Computed values

| crystal | symmetry | theory | remark | EST (electron) [eV] |
|---|---|---|---|---|
| hexagonal Cu3 In1 O6 Sn1 Zn1 | P-6c2 | r²SCAN | no self-trapped carrier was found | 0.00 |